Computed values

We ran DFT-r2SCAN on CsRb2(BF4)F2 (space group P-4m2) and found that its net moment per formula unit is 0.00 μB.

We ran DFT-r2SCAN on hexagonal Na$_{3}$Bi$_{2}$(PO$_{4}$)$_{3}$ (space group P6$_{3}$/m, no. 176) and found that its net moment per formula unit is 0.00 μB.

We ran WC on tetragonal WFe$_{2}$Ni (space group P4/mmm, no. 123) and found that its net moment per formula unit is 1.73 μB.

When tetragonal manganese selenide (space group I$\bar{4}$m2, no. 119) is calculated with LDA+U, the net moment per formula unit is 0.00 μB.